DFT results

Within DFT-HSE06, TlHgMn<sub>2</sub>Cl<sub>8</sub> [P-1] is found to have a largest absolute integrated magnetization in any Mn atomic sphere of 4.10 μB.
Within DFT-HSE06, Ba<sub>3</sub>MnO<sub>5</sub> [I4/mcm] is found to have a largest absolute integrated magnetization in any Mn atomic sphere of 2.35 μB.
Sr<sub>2</sub>InZrS<sub>5</sub> [Cmc2<sub>1</sub>] was studied in DFT-HSE06, where its largest absolute integrated magnetization in any Zr atomic sphere equals 0.44 μB.
K<sub>3</sub>Mn(CO<sub>3</sub>)(PO<sub>4</sub>) [P2<sub>1</sub>/m] was studied in DFT-HSE06, where its largest absolute integrated magnetization in any Mn atomic sphere equals 4.20 μB.
CoCrO<sub>4</sub> [Cmcm] was studied in DFT-HSE06, where its largest absolute integrated magnetization in any Co atomic sphere equals 2.60 μB.
Within DFT-HSE06, Cs2Np3O8(SeO3)2 [P-1] is found to have a largest absolute integrated magnetization in any Np atomic sphere of 0.82 μB.
Within DFT-HSE06, MnCoRb$_2$Cl$_6$ [R$\bar{3}$m] is found to have a largest absolute integrated magnetization in any Mn atomic sphere of 4.46 μB and a largest absolute integrated magnetization in any Co atomic sphere of 2.67 μB.
K<sub>2</sub>Fe(SO<sub>4</sub>)<sub>2</sub>·2H<sub>2</sub>O [P-1] was studied in DFT-HSE06, where its largest absolute integrated magnetization in any Fe atomic sphere equals 3.50 μB.
EuCo<sub>2</sub>(AsO<sub>4</sub>)<sub>2</sub> [R-3] was studied in DFT-HSE06, where its largest absolute integrated magnetization in any Eu atomic sphere equals 6.91 μB and its largest absolute integrated magnetization in any Co atomic sphere equals 2.63 μB.
La<sub>2</sub>MgVO<sub>6</sub> [R-3] was studied in DFT-HSE06, where its largest absolute integrated magnetization in any V atomic sphere equals 0.78 μB.
Cr<sub>2</sub>GeO<sub>4</sub>F<sub>2</sub> [Pnma] was studied in DFT-HSE06, where its largest absolute integrated magnetization in any Cr atomic sphere equals 2.41 μB.
RbCo(SeO<sub>4</sub>)<sub>2</sub> [P-1] was studied in DFT-HSE06, where its largest absolute integrated magnetization in any Co atomic sphere equals 3.15 μB and its largest absolute integrated magnetization in any O atomic sphere equals 0.10 μB.
Within DFT-HSE06, TlCrBr<sub>3</sub> [Pm-3m] is found to have a largest absolute integrated magnetization in any Cr atomic sphere of 3.67 μB.